PET-OMat-S (machine-learned potential) gives a neutral Si vacancy in MgScAu2Si2 (P-6m2, No. 187) (24-atom cell, from the pure elements) a formation energy E_f of 1.4 eV.
r2SCAN+SOC gives a neutral Zn vacancy (site 2 of 2) in MgIr4Zn2Ga (P4/mmm, No. 123) (32-atom cell, from the pure elements) (remark: doubtful: it includes the strain energy of another functional's geometry) a formation energy E_f of 3.3 eV.